{"compound": "strontium fluoride (111) (Fm-3m) on manganese phosphorus trisulfide (001) (C2/m)", "method": "r²SCAN+rVV10 with HSE06 band edges", "valence offset (film less substrate) [eV]": -3.11, "conduction offset (film less substrate) [eV]": 2.97}
{"compound": "Mg2Al5", "space_group": "C2/c", "method": "r²SCAN", "interband ε2 (3 eV)": 5.0, "interband ε2 (5 eV)": 1.1}